Computed values

tetragonal PaSn2Ge (P4/mmm, no. 123)
functional: r2SCAN
unit cell volume: 92.00 Å³
number of formula units Z: 1

cubic PdRhIn2 (Fm-3m, no. 225)
functional: PET-OMat-S (machine-learned potential)
unit cell volume (Z = 4): 280.5 Å³

rhombohedral Sn2Si3Ge5 (R3m, no. 160)
functional: PET-OMAD-S (machine-learned potential)
unit-cell volume (hexagonal axes, 30 atoms): 719.6 Å³
volume per atom: 23.99 Å³

orthorhombic Ca2OSe (Pmmm, no. 47)
functional: HSEsol
unit cell volume (32 atoms): 638.4 Å³
volume per atom: 19.95 Å³

tetragonal Ta2W2Co (I4/mmm, no. 139)
functional: HSE06
remark: not the ground state
unit-cell volume (Z = 2): 159.0 Å³
volume per atom: 15.90 Å³

tetragonal IrSn2 (I4/mcm, no. 140)
functional: HSE06
volume of the conventional unit cell (Z = 4): 234.9 Å³

orthorhombic NbSi2C3 (Imm2, no. 44)
functional: SevenNet-l3i5 (machine-learned potential)
volume of the conventional unit cell (Z = 2): 138.8 Å³
volume per atom: 11.57 Å³

hexagonal ThPtSi (P-6m2, no. 187)
functional: r2SCAN
conventional cell volume: 63.84 Å³
number of formula units Z: 1

tetragonal YSc2Ag2 (P4/mbm, no. 127)
functional: r2SCAN
volume of the conventional unit cell: 228.9 Å³
number of formula units Z: 2

hexagonal CaZnPH (P63mc, no. 186)
functional: LDA
unit cell volume (8 atoms): 124.7 Å³

rhombohedral CaMgBiI (R-3m, no. 166)
functional: PET-MAD-S 1.6+D3(BJ) (machine-learned potential)
volume of the unit cell (hexagonal axes, 24 atoms): 814.5 Å³

monoclinic NaLa2TlSe3S (Pm, no. 6)
functional: r2SCAN
cell volume V (Z = 1): 240.8 Å³
volume per atom: 30.10 Å³

monoclinic Re3IBr8 (Cm, no. 8)
functional: r²SCAN+rVV10
cell volume V: 1481 Å³
number of atoms in the cell: 48

orthorhombic Zr2Ge3 (Imma, no. 74)
functional: r2SCAN
unit cell volume: 739.6 Å³
number of formula units Z: 8

orthorhombic Al3PAsSb (Imm2, no. 44)
functional: revPBE
unit cell volume (Z = 2): 300.3 Å³
volume per atom: 25.02 Å³

tetragonal TiNi15Al4 (P4/mmm, no. 123)
functional: r2SCAN
unit cell volume (Z = 1): 220.8 Å³
volume per atom: 11.04 Å³